Calculated properties

Crystal	Space group	Theory	DMC correction to the cohesive energy [eV per atom]
NaBe2BC2	Pnma	diffusion Monte Carlo on cohesion (with LDA's fixed nodes, against r2SCAN)	-0.17